Calculated properties

Fe6InSi in R-3m by SevenNet-l3i5 (machine-learned potential) -> softest optical mode frequency at q = 0 (negative if unstable) 79.51 cm-1